First-principles data

Q: What does r2SCAN give for the 121Sb Mössbauer spectrum of Sr2Ni4GeSb3 [P-4m2]?
A: The average Mössbauer isomer shift (IS) referenced to InSb is 1.59 mm/s.

Task: estimate the r2SCAN result for Sb-121 Mossbauer data on tetragonal Rh4Ca2Sb3As [P-4m2].
Answer: average Mössbauer isomer shift (IS) referenced to InSb 1.72 mm/s

Task: estimate the r2SCAN result for Sb-121 Mossbauer data on tetragonal Pd3TiLa2Sb4 [P-4m2].
Answer: average Mössbauer isomer shift (IS) referenced to InSb 0.72 mm/s

Task: estimate the r2SCAN result for Sb-121 Mossbauer data on monoclinic Pt7Sm3Sb4 [C2/m].
Answer: average Mössbauer isomer shift (IS) referenced to InSb 1.40 mm/s

Task: estimate the r2SCAN+rVV10 result for Sb-121 Mossbauer data on tetragonal BeLa2Sb4 [P-4m2].
Answer: average Mössbauer isomer shift (IS) referenced to InSb 0.02 mm/s